Computed values

AlPS4 in I-4 was studied in r2SCAN+D3(BJ), where its unit cell volume equals 262.7 Å³ and its number of formula units Z equals 2.

Within r²SCAN, NaZn2GaS4 in I-42m is found to have a unit cell volume of 339.4 Å³ and a number of formula units Z of 2.

Within MACE-MPA-0 (machine-learned potential), intermetallic LaY2Fe2Ni7 in No. 5 is found to have a unit cell volume (24 atoms) of 362.8 Å³.

BiTeI (bismuth telluroiodide) in No. 156 was studied in rev-vdW-DF2, where its unit cell volume equals 114.9 Å³ and its number of atoms in the cell equals 3.